Compound	Space group	Method	Result
Nb2Te2Se	C2/m	r2SCAN meta-GGA	conventional cell volume (Z = 4) 470.8 Å³
TlPaSe3	No. 186	r2SCAN+rVV10	conventional cell volume 326.7 Å³; number of formula units Z 2; volume per atom 32.67 Å³